Calculated properties

With AM05, we obtain for Ag4As3Ba2SbSr2 [#8] (remark: doubtful: it includes the strain energy of another functional's geometry) a mixing energy relative to BaSrAg2Sb2 and BaSrAg2As2 in the P-3m1 structure of 8.387 meV/atom.